With PBEsol, we obtain for Sc2HfLa6 (space group No. 71) a cell volume (Z = 2) of 534.0 Å³.